{"formula": "As1 Ga4 P1 Sb2", "sg": "Amm2, orthorhombic", "case": "at 1 GPa", "xc": "HSE06", "distance from Ga to its farthest first-shell neighbor [Å]": 2.611, "ΔV/V0 [%]": -1.488}
{"formula": "Br2 Ga1 I1", "sg": "C2/m, monoclinic", "case": "at 2 GPa", "xc": "r²SCAN+D3(BJ)", "distance from Ga to its farthest first-shell neighbor [Å]": 2.464, "ΔV/V0 [%]": -13.65}